Simulation summary

r²SCAN run on monoclinic Y-Mg-Pt compound YMg11Pt in C2/m, No. 12 finished: principal component of the electric field gradient at the yttrium site = -0.94 ×10²¹ V/m², EFG asymmetry parameter η at the Y site = 0.01
r2SCAN+U run on LiCr2(PO4)3 in Cc finished: principal component of the electric field gradient at the lithium site = -0.01 ×10²¹ V/m², EFG asymmetry parameter η at the Li site = 0.79, Li quadrupolar coupling magnitude = 0.010 MHz, highest pure quadrupole resonance frequency of lithium = 0.006 MHz